We ran r2SCAN+rVV10 on an YPtSb(110) (F-43m)/SiGe(110) (F-43m) junction and found that its work of interfacial separation is 1.83 J m-2, its shortest interfacial contact distance is 2.39 Å and its interfacial dipole shift is -1.09 eV.